With r2SCAN+D3(BJ), we obtain for Hf2CS2 in #139 a unit cell volume (10 atoms) of 203.0 Å³.
With r2SCAN meta-GGA, we obtain for MgAl2S4 in P-42m a volume of the unit cell (Z = 1) of 152.8 Å³.